DFT results

AlGaInAs₃ (P3m1) by r2SCAN+D3(BJ) => volume of the unit cell 145.9 Å³, number of atoms in the cell 6
Ga (P1̄) by DFT-r2SCAN => volume of the unit cell 54.34 Å³, number of atoms in the cell 3, volume per atom 18.11 Å³
InCu₃ (Fm3̄m) by DFT-r2SCAN => volume of the unit cell 221.3 Å³, number of atoms in the cell 16
tetragonal YNbO4 (I41/a) by r2SCAN+D3(BJ) => volume of the unit cell 293.6 Å³, number of atoms in the cell 24
Ni₃Pt (R3̄m) by MEAM (force field) => volume of the unit cell (hexagonal axes, 12 atoms) 146.7 Å³
Sc2SeS2 (C2/m) by DFT-r2SCAN => volume of the unit cell (20 atoms) 447.6 Å³, volume per atom 22.38 Å³
cubic Cu₅Gd by DFT-r2SCAN => volume of the unit cell 343.4 Å³, number of formula units Z 4
wurtzite ZnS (P6₃mc) by DFT-PBEsol => volume of the unit cell (Z = 2) 76.99 Å³
Ga2Cr5S8 (C2/m) by DFT-r2SCAN => volume of the unit cell 568.2 Å³, number of atoms in the cell 30
Al4B3P7 (Cm) by PET-OMat-S+D3(BJ) (machine-learned potential) => volume of the unit cell (28 atoms) 449.6 Å³
AlScIn2N4 (Cmmm) by TM => volume of the unit cell 181.7 Å³, number of atoms in the cell 16
ZnNa₄P₂ (R3̄m) by DFT-PBEsol => volume of the unit cell (hexagonal axes) 516.9 Å³, number of formula units Z 3
AuTeBr7 (P-1) by r2SCAN+rVV10 => volume of the unit cell (Z = 2) 581.4 Å³, volume per atom 32.30 Å³
NbSrB₄ (Cmmm) by PET-OMat-S (machine-learned potential) => volume of the unit cell 135.0 Å³, number of formula units Z 2, volume per atom 11.25 Å³
C₁₄H₁₂F₄Br₂N₂ (P2₁/c) by r2SCAN+D3(BJ) (remark: doubtful: the cell isn't fully relaxed) => volume of the unit cell (68 atoms) 745.3 Å³
In₃SrNaP₄ (P4̄3m) by DFT-PBE => volume of the unit cell 255.5 Å³, number of atoms in the cell 9
Pb2ZrRuO6 (Pmm2) by SevenNet-0 (machine-learned potential) => volume of the unit cell 142.4 Å³, number of formula units Z 1
Sn₂Pb₇ (P3̄1m) by DFT-PBEsol => volume of the unit cell 263.4 Å³, number of atoms in the cell 9, volume per atom 29.27 Å³
In₄Cu₆AgAu (P3m1) by MACE-MPA-0 (machine-learned potential) => volume of the unit cell 198.3 Å³, number of atoms in the cell 12
Hf₂CN (Fd3̄m) by DFT-r2SCAN => volume of the unit cell (Z = 16) 770.6 Å³
Al₄SiAs₂S (I4̄2m) by HSE06+D3 => volume of the unit cell (Z = 2) 344.5 Å³
GaIn₃O₆ (R3) by r2SCAN+D3(BJ)-ATM => volume of the unit cell (hexagonal axes, 30 atoms) 354.7 Å³
BaGa2H (P3m1) by DFT-r2SCAN => volume of the unit cell (Z = 1) 86.28 Å³
GaBSb₂ (R3m) by DFT (LDA) => volume of the unit cell (hexagonal axes, Z = 3) 269.1 Å³, volume per atom 22.43 Å³
Pt₄GeSi₃ (Pm) by SevenNet-0 (machine-learned potential) => volume of the unit cell 127.6 Å³, number of formula units Z 1, volume per atom 15.95 Å³
MgSnO₂ (P4mm) by PBE+D3(BJ) => volume of the unit cell 68.77 Å³, number of formula units Z 1
MoPtSe₄ (P2/m) by rev-vdW-DF2 => volume of the unit cell 127.1 Å³, number of atoms in the cell 6
Pd₂Nb (C2/m) by PET-OMat-S (machine-learned potential) => volume of the unit cell 95.93 Å³, number of formula units Z 2
B2 ZnTi by r2SCAN+rVV10 => volume of the unit cell 30.12 Å³, number of formula units Z 1, volume per atom 15.06 Å³
ZnIrTiMg (F4̄3m) by DFT-HSE06 => volume of the unit cell 241.4 Å³, number of formula units Z 4, volume per atom 15.09 Å³
Zr4MoRuC2N2 (Pmma) by DFT-r2SCAN => volume of the unit cell 261.4 Å³, number of atoms in the cell 20
Sc2ZnAl (Cmmm) by SOGGA => volume of the unit cell 146.7 Å³, number of formula units Z 2